crystal; symmetry; method; result
hexagonal CePtSn; P6_3mc; r2SCAN; "unit cell volume 142.9 Å³; number of formula units Z 2; volume per atom 23.81 Å³"
AlCu; R-3m; PET-OMAD-S (machine-learned potential); "unit cell volume (hexagonal axes) 79.50 Å³; number of atoms in the cell 6"
monoclinic Li2CaY3S6; C2/m; PET-OMat-S (machine-learned potential); "unit cell volume 504.7 Å³; number of atoms in the cell 24; volume per atom 21.03 Å³"
tetragonal CsKTl2Se4; I422; PBEsol; volume of the conventional unit cell (16 atoms) 497.3 Å³